Computed values

At the r2SCAN+rVV10 level, monoclinic Sc$_4$AsTe$_4$ (C2/m) shows a number of electrons in occupied 5s states per Te atom of 1.8, an occupied Te 5s band center relative to the Fermi level of -11.76 eV, a number of electrons in occupied 5p states per Te atom of 4.6 and an occupied Te 5p band center relative to the Fermi level of -3.36 eV. At the r2SCAN+SOC level, In3As2 (P-3m1) shows a DOS within ~0.2 eV of E$_F$ of 0.333 states/eV per atom. At the hybrid DFT (HSE06) level, CuMo2O7 (P2/c) shows a theoretical band-gap energy of 3.55 eV. At the r2SCAN with HSE06 band edges level, Si(001) with a CoSi$_2$ overlayer, with Er segregated at the interface (remark: this method failed its lab check; 4f levels left out) shows a Schottky barrier Φ$_n$ of 0.33 eV and a Schottky barrier Φ$_p$ of 0.79 eV. According to r2SCAN+rVV10, monoclinic Tl$_2$Hg$_3$S$_4$ (C2/c) has a m*$_{DOS}$ (electrons) of 0.34 m_e, an effective DOS N$_c$ (T = 300 K) of 5.1e+18 per cm³, an energy separation to the next conduction band of 0.55 eV, an effective mass (holes) of 1.0 m_e, a m$_h$* (DOS) of 3.7 m_e and an effective density of states in the valence band at 300 K of 1.8e+20 per cm³. At the r2SCAN+U level, MnSiO$_3$ clinopyroxene shows a B$_0$ of 83 GPa. In experiments on it, the bulk modulus is 102 GPa (clinopyroxene P21/c). At the DFT (r2SCAN) level, CaAlSn (P63/mmc) shows an interband contribution to ε$_2$ at 3 eV of 24 and an interband contribution to ε$_2$ at 5 eV of 5.5. At the DFT (r2SCAN) level, YNb2O6 (C2/m) shows a ΔH$_f$ of -3.14 eV/atom. According to r2SCAN with HSE06 band edges, the amorphous HfSiO$_4$/crystalline Mo$_3$Re interface, with 2 interfacial O atoms per nm² (remark: a learned potential made the glass; doubtful) has a Schottky barrier Φ$_p$ of 4.226 eV. According to hybrid DFT (HSE06), CaAg4MgS4 (P-3m1) has a theoretical min. direct gap of 1.60 eV. At the r2SCAN+SOC level, tetragonal TaNi$_3$ (+2.4% biaxial strain in the (100) plane) shows a DOS within ~0.2 eV of E$_F$ of 0.382 states/eV per atom, a mean magnitude of the group velocity on the Fermi surface of 4.326 10⁵ m/s, a strain energy of 11.25 meV per atom and an average in-plane normal stress (+ tensile, − compressive) of 6.032 GPa. At the PET-OMat-S (machine-learned potential) level, orthorhombic LaNi$_2$SbAs (Cmcm) shows a ΔH$_f$ of -0.74 eV/atom. According to r2SCAN+U, orthorhombic La$_2$NiO$_3$F$_2$ (Cccm) has an energy separation to the next valence band of the same spin of 0.63 eV. At the DFT (r2SCAN) level, Ba2BiCmO6 (P21/c) shows a m*$_{DOS}$ (electrons) of 0.56 m_e, an effective DOS N$_c$ (T = 300 K) of 1.1e+19 per cm³, an E(next same-spin CB) − E(lowest CB) of 0.00 eV, an effective mass (holes) of 1.5 m_e, a m$_h$* (DOS) of 3.1 m_e and an effective density of states in the valence band at 300 K of 1.4e+20 per cm³. According to r2SCAN+rVV10 shifted to the HSE06 gap, monoclinic Cs$_6$H$_3$ClF$_2$ (C2/m) has a photon energy at which the direct absorption coefficient reaches 1 μm⁻¹ of 4.44 eV, a theoretical E$_{onset}$ − E$_g$ of 0.21 eV, a photon energy at which the direct absorption coefficient reaches 10 μm⁻¹ of 4.62 eV, a direct-transition absorption coefficient α(589 nm) of 0.00 per μm and an ideal solar conversion efficiency of a 0.5 micron thick PV cell without phonon-assisted absorption of 0.0 %. According to DFT (r2SCAN), SrCaAgIn (F-43m) has an average QTAIM atomic volume of Sr of 20.6 Å^3, an average QTAIM atomic volume of Ca of 16.3 Å^3, an average QTAIM atomic volume of Ag of 36.6 Å^3 and an average QTAIM atomic volume of In of 43.6 Å^3. According to DFT (r2SCAN), the 119Sn Mössbauer spectrum of hexagonal SnV$_3$S$_6$ (P6$_3$/mcm) has a Sn IS vs. CaSnO$_3$ or SnO$_2$ of 3.81 mm/s, a ΔE$_Q$(Sn) of 0.22 mm/s, an EFG tensor eigenvalue V$_{zz}$ for Sn of -2.61 ×10²¹ V/m² and a Sn quadrupolar asymmetry parameter η$_Q$ of 0.15. According to DFT (r2SCAN), monoclinic RhPd$_8$Cu$_2$ (C2/m) has a μ_0M_s of 0.20 T and a Fermi-level spin polarization of -11 %. At the hybrid DFT (HSE06) level, monoclinic HfZrTa$_2$O$_9$ (Pm) (temperature: 300) shows a lattice thermal conductivity along the c axis at 300 K (BTE, HSE06) of 11.23 W/(m K). At the hybrid DFT (HSE06) level, Cs3Rb2Au5 (R-3m) shows a theoretical min. direct gap of 2.55 eV and a theoretical fundamental gap including spin–orbit effects of 2.48 eV. At the r2SCAN+rVV10 with HSE06 band edges level, F-43m VFeSb(110) on Imma Zn2SnO4(001) [spinel (100)] shows a VBO (VFeSb − Zn$_2$SnO$_4$) of 2.46 eV and a CBO (VFeSb − Zn$_2$SnO$_4$) of 1.09 eV. At the DFT (LDA) level, hexagonal Ta$_2$WTiSe$_8$ (P$\bar{6}$m2) (remark: doubtful: it includes the strain energy of another functional's geometry) shows a ΔH$_f$ of -0.78 eV/atom. At the MEAM (force field) level, L10 CoPt (-1% uniaxial strain along [001]) shows a minimum optical phonon frequency ω$_{min}$ at the Γ point (imaginary modes negative) of 179.8 cm^-1. At the r2SCAN+rVV10 level, hexagonal Sr$_2$Ag$_2$SbP (P$\bar{6}$m2) shows a NN Ag–P separation of 2.65 Å, a NN Ag–Sb separation of 2.65 Å and a NN Sr–Ag separation of 3.32 Å.